Simulation summary

We ran r2SCAN+rVV10 shifted to the HSE06 gap on C26H22N4O2 (P-1) and found that its RI (long-wavelength limit) is 1.83, its ε$_{∞}$ is 3.35, its refractive index n (λ = 589 nm) is 1.89, its static electronic birefringence is 0.406, its optical birefringence at 589 nm is 0.461 and its Abbe number V$_{d}$ is 15.
When Sc$_{3}$Ru$_{3}$SiAs$_{2}$ (#189) is calculated with DFT (r2SCAN), the L* is 75, the CIELAB red-green coordinate a* is 2, the CIELAB b* (+ yellow, − blue) is 1 and the colour coordinate C* (CIELAB) is 2.
We ran r2SCANh on 2-manganese tetraphosphide (at the r2SCAN geometry) and found that its calculated electronic band gap is 1.31 eV. Experimentally, MnP4 (monoclinic 8-layer (8L), C2/c) has a band gap of 0.28 eV (single crystal, thermal gap, twice the resistivity activation energy, resistivity vs temperature).
When a MgSeTe (Te fraction 0.875)/HgCdTe (Hg fraction 0.625) heterostructure grown on CdTe(001) is calculated with HSE06 + SOC, the conduction-band edge of Hg$_{0.625}$Cd$_{0.375}$Te above that of MgSe$_{0.125}$Te$_{0.875}$ is -1.628 eV, the valence-band edge of MgSe$_{0.125}$Te$_{0.875}$ above that of Hg$_{0.625}$Cd$_{0.375}$Te is -0.929 eV, the calculated band gap of MgSe$_{0.125}$Te$_{0.875}$ is 2.767 eV and the calculated band gap of Hg$_{0.625}$Cd$_{0.375}$Te is 0.210 eV.
We ran DFT (r2SCAN) on Y$_{2}$Rh$_{4}$Cu$_{2}$B (#139) and found that its L* is 77, its CIELAB red-green coordinate a* is 2, its CIELAB b* (+ yellow, − blue) is -3 and its colour coordinate C* (CIELAB) is 3.
We ran r2SCAN+rVV10 with HSE06 band edges on Pnma TlAgTe(001) on Pnma ScAlO3(110) and found that its valence-band edge of TlAgTe above that of ScAlO$_{3}$ is 3.14 eV and its conduction-band edge of TlAgTe above that of ScAlO$_{3}$ is -2.52 eV.
We ran DFT (r2SCAN) on WFe$_{5}$Al$_{4}$ (#123) and found that its formation enthalpy is -0.13 eV per atom.
We ran r2SCAN + SOC on holes in Ca11Si4O18S (I4/mmm) and found that its S (300 K, doping 1e+18 cm⁻³) is 672 μV/K, its S (300 K, doping 1e+19 cm⁻³) is 473 μV/K, its S (300 K, doping 1e+20 cm⁻³) is 273 μV/K and its S (300 K, doping 1e+21 cm⁻³) is 64 μV/K.
When Ti$_{3}$Ni$_{2}$Cu$_{3}$ (#189) is calculated with DFT (r2SCAN), the (ρλ)_max (worst transport axis) is 32.8 ×10⁻¹⁶ Ω m².
When barium magnesium fluoride (#63) is calculated with DFT (r2SCAN), the calculated V(∂E$_{g}$^dir/∂V) is -6.70 eV and the bulk modulus under hydrostatic loading is 56.9 GPa. Measurements on BaMgF4 (orthorhombic, Cmc21) find a bulk modulus of 60.65 GPa (293 K, adiabatic, Hill average of single-crystal constants, ultrasonic pulse).
We ran DFT (r2SCAN) on rock-salt chromium nitride and found that its magnetization M is 0.00 μ_B/atom.
We ran DFT (r2SCAN) on Co$_{3}$Zn$_{2}$Pb (#164) and found that its calculated electronic band gap is 0.00 eV.
We ran r2SCAN+rVV10 shifted to the HSE06 gap on NpO$_{3}$F$_{2}$ (#12) and found that its RI (long-wavelength limit) is 2.04, its ε$_{∞}$ is 4.16, its refractive index n (λ = 589 nm) is 2.52, its static electronic birefringence is 0.851, its optical birefringence at 589 nm is 1.753 and its direct absorption onset at α = 1 μm⁻¹ is 2.18 eV.
When magnesium manganite (#8) is calculated with r2SCAN+U, the average electron effective mass is 1.90 m₀.
When Sb_Si substitutional impurity at the ScSi(010)∥Si(001) interface (1.69 × 10¹⁴ atoms per square centimeter) is calculated with DFT (r2SCAN) (remark: a lone dopant may differ; an idealized interface; this method failed its lab check), the interface segregation energy with respect to a bulk-like site in ScSi is -0.33 eV and the E(impurity in ScSi) − E(impurity in Si) is -0.74 eV.
We ran r2SCAN+rVV10 on Cu2BeSiTe4 (I-4) and found that its calculated electronic band gap is 0.81 eV.
When beryllium arsenide (#164) is calculated with r2SCANh, the magnetization M is 0.00 μ_B/atom.
We ran DFT (r2SCAN) on BaNi$_{8}$P$_{4}$ (#87) (remark: metallic, and in good metals electrons carry most of the heat) and found that its K/μ is 2.27, its longitudinal sound velocity v$_{L}$ is 5.94 km s⁻¹, its transverse acoustic velocity is 3.13 km s⁻¹, its Debye-averaged speed of sound is 3.50 km s⁻¹, its θ$_{D}$ is 438 K and its κ$_{min}$ is 1.2 W/mK.
We ran DFT (r2SCAN) on SrGaO(BO3) (Pccn) and found that its per-atom electron population of the occupied Ga(4s) states is 0.5, its occupied Ga 4s band center relative to the valence band maximum is -5.61 eV, its per-atom electron population of the occupied Ga(4p) states is 0.8, its occupied Ga 4p band center relative to the valence band maximum is -3.34 eV, its per-atom electron population of the occupied B(2p) states is 1.0 and its occupied B 2p band center relative to the valence band maximum is -3.69 eV.
We ran hybrid DFT (HSE06) on the (101) surface of Cd2Si2As3P (C2) (ending in As over Cd2Si2AsP, from the bulk band edges) and found that its CBM depth below vacuum is 3.81 eV.
When RbTaTeO6 (Imma) is calculated with hybrid DFT (HSE06), the calculated electronic band gap is 4.22 eV.
We ran DFT (r2SCAN) on TlAgPuS3 (Cmcm) and found that its electron density-of-states effective mass is 5.7 m₀, its effective density of states in the conduction band at 300 K is 3.4e+20 per cm³, its energy of the next same-spin conduction band above the lowest conduction band is 0.00 eV, its energy distance to the bottom of the conduction band of opposite spin is 1.19 eV, its m$_{h}$* is 1.6 m₀ and its hole DOS effective mass is 1.1 m₀.
We ran DFT (r2SCAN) on hexagonal vanadium disilicide (remark: the magnetic order is undecided) and found that its magnetization M is 0.06 μ_B/atom.
We ran DFT (r2SCAN) on NaGeTeO$_{5}$ (#15) and found that its Bader partial charge averaged over Na sites is 0.90 e, its Bader partial charge averaged over Ge sites is 2.45 e, its Bader partial charge averaged over Te sites is 2.95 e and its Bader partial charge averaged over O sites is -1.26 e.
When Fr$_{2}$SeCl$_{4}$ (#139) is calculated with r2SCAN+rVV10, the VB1–VB2 splitting is 1.09 eV.
When HfAgGe$_{2}$ (#129) is calculated with DFT (PBEsol), the lowest Γ-point phonon frequency excluding acoustic modes (imaginary reported as negative) is 75.01 cm^-1.
We ran r2SCAN+rVV10 on CsK2Na3I6 (C2/m) and found that its mean atomic volume is 39.7 Å³/atom.
When KHg$_{2}$Cl$_{5}$ (#63) is calculated with r2SCAN+rVV10, the average QTAIM atomic volume of K is 21.4 Å³, the average QTAIM atomic volume of Hg is 22.3 Å³ and the average QTAIM atomic volume of Cl is 31.9 Å³.
When alpha-SnS (Pnma) (start: HSE06) is calculated with G0W0 from HSE06 with spin-orbit coupling, the calculated electronic band gap is 1.41 eV. In experiments on SnS (Pnma), the band gap is 1.08 eV (orthorhombic).
We ran DFT (r2SCAN) on V$_{2}$Fe$_{2}$Au (#127) and found that its R(450 nm) is 57 %, its R(550 nm) is 58 %, its R(633 nm) is 57 % and its R(650 nm) is 57 %.
When B2 CoGa (Pm-3m) is calculated with r2SCAN+DMFT at 600 K with a fixed double counting, the share of the density of states projected onto magnetic ions at the poorer gap edge in dynamical mean-field theory (0 if there is no gap or a wide band sets it) is 0.00 %.
When conduction electrons in zinc rhodium oxide spinel is calculated with HSE06 + SOC, the S (900 K, doping 1e+18 cm⁻³) is -722 μV/K, the S (900 K, doping 1e+19 cm⁻³) is -524 μV/K, the S (900 K, doping 1e+20 cm⁻³) is -328 μV/K and the S (900 K, doping 1e+21 cm⁻³) is -147 μV/K.